Formula & Symmetry & Case & Method & Remark & Result \\
\hline
Pb$_2$B$_2$O$_5$ & P1 & B vacancy, Wyckoff site 1a, x = 0.49, y = 0.86, z = 0.39 & HSE06 & - & transition level ε(2+/+) measured from the VBM 0.50 eV; transition level ε(2+/+) measured down from the CBM 3.26 eV; transition level ε(+/-) measured from the VBM 1.51 eV; transition level ε(+/-) measured down from the CBM 2.25 eV; transition level ε(-/3-) measured from the VBM 1.70 eV; transition level ε(-/3-) measured down from the CBM 2.07 eV \\
inverse spinel magnesium gallium oxide & Imma & Ga-site Si, Wyckoff position 4e at (0, 0.25, 0.63) & r2SCAN with HSE06 band edges & - & transition level ε(+/0) measured from the VBM 4.51 eV; donor ionization energy (+/0) 0.04 eV \\
C$_6$H$_4$Ag$_2$N$_8$ & Pna2$_1$ & N-site O, Wyckoff site 4a, x = 0.15, y = 0.28, z = 0.47 & HSE06 & - & transition level ε(+/0) measured from the VBM 1.45 eV; donor ionization energy (+/0) 1.40 eV; acceptor ionization energy (0/-) 1.80 eV; transition level ε(0/-) measured down from the CBM 1.04 eV \\
wurtzite GaN & P63mc & Ca on Ga's site next to a vacancy of N & r2SCAN & - & transition level ε(2+/+) measured from the VBM 0.31 eV; transition level ε(+/0) measured from the VBM 0.39 eV \\
ordered Hf$_{0.5}$Zr$_{0.5}$O$_2$ & Pc & complex formed by Zr-site Al and Zr-site Y, alloy in an ordered configuration & HSE06 & the host may rearrange around Al_Zr–Y_Zr(+1) & transition level ε(+/0) measured from the VBM 0.51 eV; donor ionization energy (+/0) 5.07 eV \\
alpha-quartz SiO2 & P3221 & Ga on Si's site next to N on O's site & HSE06 & the host may rearrange around Ga_Si–N_O(+3); Ga_Si–N_O(+3) may not be converged & transition level ε(3+/+) measured from the VBM 0.97 eV; transition level ε(3+/+) measured down from the CBM 6.82 eV \\
ZnAlAsS & R3m & Al vacancy & r2SCAN with HSE06 band edges & - & acceptor ionization energy (0/-) 0.68 eV; transition level ε(0/-) measured down from the CBM 1.59 eV; transition level ε(2-/3-) measured from the VBM 1.90 eV; transition level ε(2-/3-) measured down from the CBM 0.37 eV \\
Ag$_2$In$_2$SeS$_3$ & C2 & Se vacancy & DD-RSH-CAM & further charges may be stable & transition level ε(2+/0) measured from the VBM 0.61 eV; transition level ε(2+/0) measured down from the CBM 1.16 eV \\
boron thiophosphate & I222 & S-site F & DD-RSH-CAM & - & transition level ε(+/0) measured from the VBM 1.53 eV; donor ionization energy (+/0) 2.42 eV; acceptor ionization energy (0/-) 2.13 eV; transition level ε(0/-) measured down from the CBM 1.82 eV \\
magnesium monoxide & Fm$\bar{3}$m & Mg-site B & HSE06 & - & transition level ε(+/0) measured from the VBM 5.69 eV; donor ionization energy (+/0) 0.85 eV; acceptor ionization energy (0/-) 6.22 eV; transition level ε(0/-) measured down from the CBM 0.32 eV \\
2H-moly disulfide & - & complex formed by S-site C and S-site Se & r2SCAN & C_S–Se_S(-1) has its parts in two layers; C_S–Se_S(-2) has its parts in two layers & transition level ε(-/2-) measured from the VBM 1.06 eV \\
ordered CdTe$_{0.75}$Se$_{0.25}$ & P$\bar{4}$3m & native Te interstitial & HSE06 & - & transition level ε(2+/+) measured from the VBM 0.24 eV; transition level ε(2+/+) measured down from the CBM 1.20 eV; transition level ε(+/0) measured from the VBM 0.29 eV; donor ionization energy (+/0) 1.16 eV \\
monoclinic hafnium(IV) oxide & - & complex formed by Hf-site La and Hf-site W & PBE0 & - & transition level ε(2+/+) measured from the VBM 0.78 eV; transition level ε(+/0) measured from the VBM 3.47 eV; acceptor ionization energy (0/-) 4.11 eV; transition level ε(-/2-) measured from the VBM 5.43 eV \\
Sr$_2$InTaO$_6$ & C2/m & Ta vacancy & r2SCAN with HSE06 band edges & further charges may be stable & transition level ε(2+/+) measured from the VBM 1.56 eV; transition level ε(2+/+) measured down from the CBM 4.16 eV; transition level ε(+/-) measured from the VBM 1.57 eV; transition level ε(+/-) measured down from the CBM 4.16 eV; transition level ε(-/3-) measured from the VBM 2.20 eV; transition level ε(-/3-) measured down from the CBM 3.52 eV \\
dimagnesium titanate & P4$_1$22 & O-site F, on the 8d position, fractional coordinates 0.03, 0.26, 0.75 & r2SCAN with HSE06 band edges & further charges may be stable & transition level ε(+/0) measured from the VBM 3.93 eV; donor ionization energy (+/0) 1.30 eV \\
baddeleyite-type NbON & P21/c & O vacancy & DD-RSH-CAM & further charges may be stable & transition level ε(2+/+) measured from the VBM 2.16 eV; transition level ε(2+/+) measured down from the CBM 0.66 eV; transition level ε(+/0) measured from the VBM 2.43 eV; donor ionization energy (+/0) 0.40 eV \\